First-principles data

RbNdO2 (No. 166)
functional: DFT (r2SCAN)
elastic constant (C11): 173 GPa
elastic constant (C12): 52.6 GPa
elastic constant (C13): 34.3 GPa
elastic constant (C33): 123 GPa
elastic constant (C44): 28.5 GPa
elastic constant (C14): 4.2 GPa

La2PtSn3 (Cm)
functional: DFT (r2SCAN)
elastic constant (C11): 112 GPa
elastic constant (C12): 58.5 GPa
elastic constant (C13): 40.1 GPa
elastic constant (C22): 128 GPa
elastic constant (C23): 56.6 GPa
elastic constant (C33): 117 GPa

IO3 (diiodine hexaoxide) (No. 2)
functional: r2SCAN+rVV10
elastic constant (C11): 50.8 GPa
elastic constant (C12): 26.4 GPa
elastic constant (C13): 18.0 GPa
elastic constant (C22): 131 GPa
elastic constant (C23): 53.4 GPa
elastic constant (C33): 135 GPa

La2Al2Ge (Cmcm)
functional: DFT (r2SCAN)
elastic constant (C11): 111 GPa
elastic constant (C12): 33.0 GPa
elastic constant (C13): 46.8 GPa
elastic constant (C22): 143 GPa
elastic constant (C23): 39.6 GPa
elastic constant (C33): 112 GPa

α-MnB2O4
functional: r2SCAN+U
elastic constant (C44): 109 GPa
elastic constant (C55): 108 GPa
elastic constant (C66): 100 GPa
elastic constant (C15): 14.8 GPa
elastic constant (C25): -9.5 GPa
elastic constant (C35): 11.2 GPa

SrMg6In2 (No. 123)
functional: DFT (r2SCAN)
elastic constant (C11): 69.2 GPa
elastic constant (C12): 13.3 GPa
elastic constant (C13): 32.6 GPa
elastic constant (C33): 51.7 GPa
elastic constant (C44): 29.3 GPa
elastic constant (C66): 22.4 GPa

ZrAuAl2 (Cmcm)
functional: DFT (r2SCAN)
elastic constant (C44): 26.3 GPa
elastic constant (C55): 92.5 GPa
elastic constant (C66): 67.9 GPa

Ca2CdP2 (Cmc21)
functional: DFT (r2SCAN)
elastic constant (C44): 33.0 GPa
elastic constant (C55): 41.1 GPa
elastic constant (C66): 39.2 GPa

C4H12N2O10P2V2 (No. 14)
functional: r2SCAN+U+rVV10
elastic constant (C46): -0.9 GPa

Sc6C2S (P-31m)
functional: DFT (r2SCAN)
elastic constant (C11): 190 GPa
elastic constant (C12): 43.4 GPa
elastic constant (C13): 24.2 GPa
elastic constant (C33): 155 GPa
elastic constant (C44): 12.5 GPa
elastic constant (C15): 10.9 GPa

CaLaSi2 (No. 26)
functional: DFT (r2SCAN)
elastic constant (C44): 37.8 GPa
elastic constant (C55): 58.1 GPa
elastic constant (C66): 40.4 GPa

Sc3NiAl2C (Fd-3m)
functional: DFT (r2SCAN)
elastic constant (C11): 246 GPa
elastic constant (C12): 59.5 GPa
elastic constant (C44): 84.0 GPa

BaPtO2 (No. 63)
functional: DFT (r2SCAN)
remark: elastically unstable
elastic constant (C44): 12.4 GPa
elastic constant (C55): -23.8 GPa
elastic constant (C66): 38.3 GPa

Sr5Ca3Mn5Ti3O24 (No. 1)
functional: r2SCAN+U
elastic constant (C24): -1.1 GPa
elastic constant (C25): -13.9 GPa
elastic constant (C26): -1.5 GPa
elastic constant (C34): -3.1 GPa
elastic constant (C35): 5.6 GPa
elastic constant (C36): -2.9 GPa

Mg6SnO8 (Fm-3m)
functional: DFT (r2SCAN)
elastic constant (C11): 239 GPa
elastic constant (C12): 89.1 GPa
elastic constant (C44): 123 GPa

VFe14Ga (No. 65)
functional: DFT (r2SCAN)
elastic constant (C44): 48.9 GPa
elastic constant (C55): 114 GPa
elastic constant (C66): 109 GPa